First-principles data

Fe2Co4GaSi (space group P4/mmm) | DFT (r2SCAN) | V/N 11.1 Å3/atom
La4Cu3O4S4 (space group #121) | DFT (r2SCAN) | plasma energy ħω_p 1.57 eV | v_F,rms 2.00 ×10⁵ m/s | ρλ 41.4 ×10⁻¹⁶ Ω m² | minimum plasma frequency 0.85 eV | maximum plasma energy ħω_p 1.83 eV | ρ × λ (best axis) 31.1 ×10⁻¹⁶ Ω m²
La2IrPd (space group P21/m) | DFT (r2SCAN) | ΔH_f -0.85 eV/atom
CrCoB (space group #62) | DFT (r2SCAN) | plasma energy ħω_p 1.54 eV | v_F,rms 1.35 ×10⁵ m/s | ρλ 30.8 ×10⁻¹⁶ Ω m² | minimum plasma frequency 1.47 eV | maximum plasma energy ħω_p 1.59 eV | ρ × λ (best axis) 27.7 ×10⁻¹⁶ Ω m²
L12 Ni3Ge (space group Pm-3m) | r²SCAN+rVV10 | ΔH_f -0.26 eV/atom [measured: formation enthalpy -117 kJ/mol]
PbCd5Se6 (space group #12) | DFT-PBEsol | G_Hill 30.30 GPa | isotropic Young's modulus in the Voigt–Reuss–Hill (VRH) scheme 79.00 GPa | ν_H 0.303 | isotropic aggregate V_P 3.805 km/s | polycrystalline transverse sound velocity 2.021 km/s | Debye temperature from elastic constants 235.8 K
Rb2Cd3Cl8 (space group #12) | r²SCAN+rVV10 shifted to the HSE06 gap | direct-transition absorption onset at α = 1 × 10⁴ cm⁻¹ 5.39 eV | calculated blueshift of the absorption onset from the bandgap 0.34 eV | direct-transition absorption onset at α = 10 × 10⁴ cm⁻¹ 6.04 eV | 589 nm absorption coefficient due to k-conserving transitions 0.00 per μm | ideal PCE at 0.5 μm absorber thickness (direct transitions only) 0.0 %
Ti3Zn (space group #221) | DFT (r2SCAN) | ΔH_f -0.11 eV/atom
Li2Sr2Ca2Ge2Te4Se3 (space group #166) | r²SCAN+rVV10 | theoretical density 4.68 g/cm³ | energy above the convex hull of competing phases 75 meV atom⁻¹ | atomization energy per atom 3.91 eV/atom
rock-salt LuTe (space group #225) | r²SCAN+rVV10 | plasma energy ħω_p 6.22 eV | v_F,rms 8.61 ×10⁵ m/s | ρλ 11.4 ×10⁻¹⁶ Ω m²
YAl3O6 (space group #15) | DFT (r2SCAN) | V/N 10.7 Å3/atom
Mg3AlSn2 (space group Cmmm) | DFT (r2SCAN) | plasma energy ħω_p 8.26 eV | v_F,rms 12.4 ×10⁵ m/s | ρλ 9.23 ×10⁻¹⁶ Ω m² | minimum plasma frequency 7.45 eV | maximum plasma energy ħω_p 8.82 eV | ρ × λ (best axis) 8.37 ×10⁻¹⁶ Ω m²